DFT results

amorphous SiAlYOxNy (Si:Al:Y = 52:35:13, O:N = 85:15) | r²SCAN+rVV10 (remark: a learned potential made the glass; this method failed its lab check; its conductivities tend to be low) | Allen-Feldman thermal conductivity (600 K) 1.22 W/(m K)
amorphous SiOxNy (O:N = 10:90) | r²SCAN+rVV10 (remark: a learned potential made the glass; this method failed its lab check; its conductivities tend to be low) | Allen-Feldman thermal conductivity (600 K) 1.85 W/(m K)
amorphous In₀.₄₂Sn₀.₄W₀.₁₈O₁.₉₇ | r²SCAN+rVV10 (remark: a learned potential made the glass; this method failed its lab check; its conductivities tend to be low) | Allen-Feldman thermal conductivity (600 K) 0.778 W/(m K)
amorphous SiZrOxNy (Si:Zr = 75:25, O:N = 86:14) | r²SCAN+rVV10 (remark: a learned potential made the glass; this method failed its lab check; its conductivities tend to be low) | Allen-Feldman thermal conductivity (600 K) 1.01 W/(m K)
amorphous Al₀.₆₂Lu₀.₃₈O₁.₅ | r²SCAN+rVV10 (remark: a learned potential made the glass; this method failed its lab check; its conductivities tend to be low) | Allen-Feldman thermal conductivity (100 K) 0.351 W/(m K) | Allen-Feldman thermal conductivity (150 K) 0.517 W/(m K) | Allen-Feldman thermal conductivity (200 K) 0.648 W/(m K) | Allen-Feldman thermal conductivity (250 K) 0.745 W/(m K) | Allen-Feldman thermal conductivity (400 K) 0.911 W/(m K) | Allen-Feldman thermal conductivity (500 K) 0.964 W/(m K)